1. InSe(0001) (P-6m2)/cubic PoO2(111) junction: r2SCAN+rVV10 ideal work of separation (W_sep) 0.378 J/m², d_min (film–substrate) 3.45 angstrom, potential step due to the interface dipole -0.469 eV
2. Rb2MnS2 (Ibam): hybrid DFT (HSE06) calculated smallest direct band-gap energy E_g,dir 3.61 eV
3. Y6WBi2 (P-62m): r2SCAN+rVV10 G 38.0 GPa, Young's modulus E 94.4 GPa, transverse contraction ratio 0.24, crystallographic density D_x 7.30 g cm⁻³, B 60.7 GPa
4. NiPtCuAl3 (Pmm2): BEEF-vdW average volume per atom 16.5 Å^3/atom
5. NaIBr4 (C2/c): r2SCAN+rVV10 average volume per atom 34.2 Å^3/atom
6. Zr3CoCu2 (Cmmm): DFT (r2SCAN) imaginary part of the interband dielectric function at 0.5 eV 50, imaginary part of the interband dielectric function at 0.75 eV 44, imaginary part of the interband dielectric function at 1 eV 34, imaginary part of the interband dielectric function at 1.25 eV 23, imaginary part of the interband dielectric function at 1.5 eV 19, imaginary part of the interband dielectric function at 2 eV 14
7. LaMgAg4In2 (R-3m): DFT (r2SCAN) g(E_F) 0.47 per eV per atom
8. Tl2Ni3IrTe6 (P-3m1): HSE06, intrinsic part, bands filled at 300 K spin Hall conductivity σ_SH from the HSE06 hybrid functional 101 ħ/e S/cm, HSE06 spin Hall conductivity with spin polarization parallel to the spin current 29 ħ/e S/cm
9. Fr2CoS2 (Ibam): r2SCAN+rVV10 average Bader charge of Fr 0.78 e, average Bader charge of Co 0.85 e, average Bader charge of S -1.20 e
10. Zr2Ni2AlSb (I-42d), at 300 K: DFT (r2SCAN) lattice heat conductivity 12 W/(m K), lattice thermal conductivity without isotope scattering 12 W/(m K), lattice thermal conductivity at a grain size of 100 nm 7.0 W/(m K), lattice contribution to the thermal diffusivity 5.7 mm²/s, isochoric heat capacity per unit volume 2.10 MJ/(m³ K), heat-capacity-weighted anharmonic phonon linewidth as a percentage of frequency 0.56
11. Ga2TeS2 (Cc), temperature: 600 K: r2SCAN+rVV10 κ_L along a in a single 100 nm grain 1.3 W/(m K), lattice thermal conductivity along the b axis within a single 100 nm grain 1.1 W/(m K), κ_L along c in a single 100 nm grain 1.7 W/(m K)
12. perovskite RbVF3, temperature: 300 K: r2SCAN+U median heat-carrier MFP 5.4 nm, median phonon group velocity (heat-carrying modes) 2.8 km s⁻¹, median lifetime of heat-carrying phonons 1.8 ps